DFT results

Task: estimate the r2SCAN result for Ti2NiAs2 in P63/mmc.
Answer: resistivity times mean free path along worst axis 46.1 ×10⁻¹⁶ Ω m²